{"compound": "Sr4Fe4O11", "space_group": "Cmmm", "system": "at 300 K", "method": "r2SCAN+U", "median mean free path of heat carriers [nm]": 16, "median group velocity of heat-carrying phonons [km s⁻¹]": 3.2, "median τ of heat-carrying phonons [ps]": 5.2}
{"compound": "Fm-3m LaBi(100) on Fm-3m CoSi2(111)", "method": "r2SCAN+rVV10", "work per unit area to separate the interface into two free surfaces [J m⁻²]": 1.49, "minimum atom–atom distance between film and substrate [Å]": 2.86, "contact potential [eV]": -1.40}
{"compound": "CuGe₂La₂Ni", "space_group": "#187", "method": "MACE-MPA-0 (machine-learned potential)", "remark": "without LO-TO splitting", "top zone-centre optical mode [cm⁻¹]": 198}
{"compound": "Ag₂Ir₃O₈", "space_group": "#12", "method": "r2SCAN", "Ag 4d orbital occupancy per atom": 9.7, "mean energy of the filled silver 4d states measured from the Fermi level [eV]": -2.70, "Ir 5d orbital occupancy per atom": 6.6, "mean energy of the filled iridium 5d states measured from the Fermi level [eV]": -3.72, "O 2p orbital occupancy per atom": 4.8, "mean energy of the filled oxygen 2p states measured from the Fermi level [eV]": -4.73}
{"compound": "Ba₃MoO₉Rh₂", "space_group": "#194", "method": "r2SCAN", "vibrational free energy at 50 K [meV per atom]": 60, "vibrational free energy at 100 K [meV per atom]": 58, "vibrational free energy at 200 K [meV per atom]": 46, "vibrational free energy at 298 K [meV per atom]": 27, "vibrational free energy at 600 K [meV per atom]": -70, "vibrational free energy at 1000 K [meV per atom]": -254}
{"compound": "BiMgPd₂", "space_group": "#225", "method": "r2SCAN", "B_0 [GPa]": 104}
{"compound": "PuRa₃Se₇", "space_group": "#44", "method": "r2SCAN+rVV10 shifted to the HSE06 gap", "long-wavelength index of refraction": 2.59, "ε_∞": 6.72, "589 nm refractive index": 2.43, "Δn(λ → ∞)": 0.130, "589 nm birefringence": 0.515, "energy at which direct absorption first reaches 1 per micrometre [eV]": 1.53}
{"compound": "F₄H₃Li", "space_group": "#167", "method": "r2SCAN", "heat of formation [eV/atom]": -2.1}
{"compound": "lead-tin yellow type I", "space_group": "#135", "method": "r2SCAN", "magnetic moment [μ_B/atom]": 0.0}
{"compound": "Ba₈Ca₂Sr", "space_group": "#12", "method": "r2SCAN", "elastic stiffness constant C46 [GPa]": -0.1}
{"compound": "EuO₆SnTe", "space_group": "#149", "system": "evaluated at temperature T = 600 K", "method": "r2SCAN", "cutoff frequency for 50% of the phonon heat transport [cm⁻¹]": 61, "cutoff frequency for 90% of the phonon heat transport [cm⁻¹]": 168}
{"compound": "SnGe4C", "space_group": "I-4m2", "method": "PET-OMAD-S (machine-learned potential)", "average volume per atom [Å^3/atom]": 20}
{"compound": "CaScO(BO3)", "space_group": "Pnma", "method": "r2SCAN", "heat of formation [eV/atom]": -3.4}
{"compound": "AgAuBi₂Sr₂", "space_group": "#115", "system": "uniaxially strained by -1% along [100]", "method": "PET-OMat-S (machine-learned potential)", "strain energy per atom [meV per atom]": 0.409, "uniaxial tensile stress (negative in compression) [GPa]": -0.472}
{"compound": "O₄SbY", "space_group": "#88", "method": "r2SCAN", "EFG V_zz (Y) [×10²¹ V/m²]": -0.22, "EFG asymmetry (Y)": 0.00, "EFG V_zz (Sb) [×10²¹ V/m²]": 8.97, "EFG asymmetry (Sb)": 0.00, "magnitude of C_Q(Sb) [MHz]": 118, "frequency of the uppermost Sb NQR line [MHz]": 35.3}
{"compound": "BaNpO₂(PO₄)·H₂O", "space_group": "#14", "method": "r2SCAN", "CBM effective mass [mₑ]": 32.00}
{"compound": "GeLi₂PbS₂Se₂", "space_group": "#5", "method": "r2SCAN shifted to the HSE06 gap+SOC", "principal index of refraction at λ = 589 nm with vibration direction 51° from c": 3.01, "refractive index for 589 nm light polarised parallel to the b-axis": 3.18, "589 nm refractive index along an indicatrix axis inclined at 13° to a": 3.41}
{"compound": "langbeinite-type Ca₂K₂O₁₂S₃", "space_group": "#198", "method": "r2SCAN", "dE_g/dP [meV/GPa]": 95.6, "theoretical ∂E_g/∂(ln V) [eV]": -3.48, "theoretical a_V (lowest direct gap) [eV]": -3.45, "bulk modulus under hydrostatic loading [GPa]": 36.4}
{"compound": "HfPd5Al", "space_group": "P4/mmm", "method": "r2SCAN", "DOS at the Fermi level [per eV per atom]": 0.17}
{"compound": "AsCa₄Na₄P₃", "space_group": "#215", "method": "r2SCAN", "remark": "doubtful", "m_h* (harmonic average over directions) [mₑ]": 1.440}
{"compound": "Br₆KNp", "space_group": "#12", "method": "r2SCAN+rVV10", "size of the spin moment per neptunium atom with spin-orbit interaction included [μ_B]": 2.18}
{"compound": "cobalt monosilicide (110) on a zirconium disilicide (010) substrate", "method": "r2SCAN+rVV10", "work per unit area to separate the interface into two free surfaces [J m⁻²]": 3.10, "minimum atom–atom distance between film and substrate [Å]": 2.35, "contact potential [eV]": 1.69}
{"compound": "TiCo3Al2", "space_group": "Cmmm", "method": "r2SCAN", "DOS at the Fermi level [per eV per atom]": 0.27}
{"compound": "CsSeS", "space_group": "P-1", "method": "r2SCAN+rVV10", "EFG V_zz (Cs) [×10²¹ V/m²]": 6.23, "EFG asymmetry (Cs)": 0.76, "magnitude of C_Q(Cs) [MHz]": 0.517, "frequency of the uppermost Cs NQR line [MHz]": 0.104, "EFG V_zz (Se) [×10²¹ V/m²]": -61.7, "EFG asymmetry (Se)": 0.38}